At the r²SCAN level, tetragonal Ca₂Rh₃IrGa₄ (P4̄m2) (remark: metallic, and in good metals electrons carry most of the heat) shows a K/μ of 3.62, a speed of longitudinal sound waves of 4.53 km/s, a transverse elastic wave velocity vt of 2.04 km/s, a mean sound speed of 2.30 km/s, a Debye temperature of 260 K and a κph,min of 0.69 W/mK. According to r²SCAN, orthorhombic Ca₂Pt₂In (Immm) has a G-modulus of 34.8 GPa, an E of 91.5 GPa, a Poisson's coefficient ν of 0.32, a density of 8.62 g/cm^3, a bulk modulus (K) of 78.7 GPa and a universal anisotropic index of 0.59. According to r²SCAN, La2Al2GeS8 (Cmc21) has a vibrational free energy at 50 K of 43 meV per atom, a vibrational free energy at 100 K of 40 meV per atom, a vibrational free energy at 200 K of 24 meV per atom, a vibrational free energy at 298 K of -1 meV per atom, a vibrational free energy at 600 K of -118 meV per atom and a vibrational free energy at 1000 K of -331 meV per atom. At the r²SCAN level, VRuRh4 (Cmmm) shows an unscreened Drude plasma energy of 5.95 eV, a lowest principal unscreened plasma frequency of 5.31 eV, a first (lowest) plasmon energy of 9.50 eV, a Q_LSP (−ε′/ε″) at 633 nm of 0.64, a total solar absorptance of an opaque surface of 22 % and a VLT (10 nm film) of 8 %. According to r²SCAN, tetragonal LaNiPdGa₂ (P4/nmm) has a plasma energy of 4.16 eV, a root mean square (RMS) electron velocity on the Fermi surface of 4.47 ×10⁵ m/s, a λ × ρ0 of 13.7 ×10⁻¹⁶ Ω m², a lowest plasma frequency ωp of 2.87 eV, a maximum plasma frequency of 4.68 eV and a ρ0λ along the best axis of 10.9 ×10⁻¹⁶ Ω m². According to HSE06, CaLaPd2Sb2 (P-3m1) (on the lattice of BaLaPd2Sb2) has a lowest optical-branch frequency at the BZ center (negative for an imaginary mode) of 45.10 1/cm. At the r2SCAN+rVV10 level, orthorhombic CaYAgTeSe₂ (Cmcm) shows an avg. Bader charge (Ag) of -0.02 e, an avg. Bader charge (Ca) of 1.52 e, an avg. Bader charge (Y) of 1.93 e, an avg. Bader charge (Te) of -1.02 e and an avg. Bader charge (Se) of -1.20 e. According to r2SCAN+rVV10, orthorhombic Bi₂IrVTe₆ (Pmn2₁) has a heat of formation of -0.29 eV per atom. According to r²SCAN, monoclinic Li₃Mg₂PdO₆ (C2/m) has a plasma energy of 1.37 eV, a root mean square (RMS) electron velocity on the Fermi surface of 1.47 ×10⁵ m/s, a λ × ρ0 of 40.0 ×10⁻¹⁶ Ω m², a lowest plasma frequency ωp of 1.21 eV, a maximum plasma frequency of 1.48 eV and a ρ0λ along the best axis of 35.2 ×10⁻¹⁶ Ω m². At the HSE06 level, tetragonal ordered Ti₂Ni₂InSb₀.₅P₀.₅ (I4̄) shows a density of 6.957 g/cm^3, a mean distance to the closest neighbouring atom of 2.422 angstrom, a cell parameter a of 5.779 angstrom, a lattice parameter c of 11.56 angstrom and a ⟨d⟩ from the P site to its 4 NNs of 2.328 angstrom. According to r2SCAN+rVV10 with HSE06 band edges, F on Se's site in Zn2TeSe (R3m) has a (1+/1−) defect level above the top of the valence band of 1.13 eV and a (1+/1−) defect level below the bottom of the conduction band of 0.41 eV. According to r²SCAN, trigonal Zr₁₀Ge₆C (P3̄1m) has a N_4d(EF) of Zr in states/(eV·Zr atom) of 0.61, a N_4s(EF) of Ge in states/(eV·Ge atom) of 0.003, a N_4p(EF) of Ge in states/(eV·Ge atom) of 0.079 and a N_2p(EF) of C in states/(eV·C atom) of 0.062. According to PET-OMat-S (machine-learned potential), tetragonal ordered NaIn₀.₅Al₀.₅S₂ (I4̄) has a bulk modulus K of 33 GPa. At the r2SCAN+rVV10 level, tetragonal CsNa₂CrS₄ (I4̄2m) shows a separation of the two highest valence bands in the VBM spin channel of 0.75 eV. At the r2SCAN+rVV10 level, orthorhombic BaSrMgSe₃ (Pnma) shows an energy above hull (E_hull) of 35 meV per atom, an E_coh of 4.40 eV per atom and a density of 4.66 g/cm^3. According to r2SCAN with HSE06 band edges, Mgᵢ in L-Mg₂NF (remark: further charges may be stable) has a zero-phonon transition energy for hole capture by the q = 0 defect of 3.23 eV, a relaxation energy E_rel (hole capture, initial charge 0) of 0.83 eV, an average vibrational quantum for hole capture by a center of charge 0 of 59 meV, a HR factor S, lower limit (h⁺ capture, charge state 0) of 14.0, a classical barrier for nonradiative hole capture in charge state 0 of 1.74 eV and a peak emission energy Eem for hole capture at charge 0 (if radiative) of 2.40 eV. According to r²SCAN, the 119Sn Mössbauer spectrum of tetragonal Ba₂Pt₄CuSn₃ (P4̄m2) has an average isomer shift relative to CaSnO₃ or SnO₂ of 1.79 mm/s. At the r²SCAN level, cubic Sc₃AlO (Pm3̄m) shows a density of 3.54 g/cm^3, a ΔE vs. competing phases of -39 meV per atom, an E_coh of 5.27 eV per atom and an electronic density of states at the Fermi level N(EF) of 0.64 per eV per atom. According to r²SCAN, orthorhombic VNiPt (Imm2) has an EFG Vzz (V) of 0.30 ×10²¹ V/m², a η of the EFG at V of 0.74, a V NQCC (absolute value) of 0.379 MHz, a highest-frequency V NQR line of 0.076 MHz, an EFG Vzz (Ni) of 2.43 ×10²¹ V/m² and a η of the EFG at Ni of 0.75. At the PET-OMAD-S+D3(BJ) (machine-learned potential) level, cubic LiHfPdGa (F4̄3m) (remark: without LO-TO splitting) shows an ω_max(Γ) of 410 1/cm. According to r²SCAN, hexagonal YIr₃B₂ (P6/mmm) has a phonon cutoff frequency of 726 1/cm, a mean phonon frequency of 241 1/cm, a TD derived from the average phonon frequency of 461 K, a maximum phonon gap of 0 1/cm, a zero-point energy of 44.7 meV per atom and a cv at 298 K of 0.188 J g⁻¹ K⁻¹. At the r2SCAN+rVV10 level, tetragonal NaCeSe₄ (P4/nbm) shows an energy above hull (E_hull) of 20 meV per atom, an E_coh of 4.01 eV per atom and a density of 5.28 g/cm^3. According to r²SCAN, tetragonal SrMg₂Pt₂ (I4/mmm) has a calculated band-gap energy (incl. SOC) of 0.00 eV. According to r2SCAN with HSE06 band edges, Te_{Sc} in rhombohedral Sc₆TeO₁₂ (R3̄) (optimal growth conditions for forming the defect) (remark: further charges may be stable) has an energy of formation for net charge +3 with the electron chemical potential at the VBM of -6.12 eV, an energy of formation for net charge +2 with the electron chemical potential at the VBM of -3.85 eV and an energy of formation for net charge +1 with the electron chemical potential at the VBM of -1.90 eV.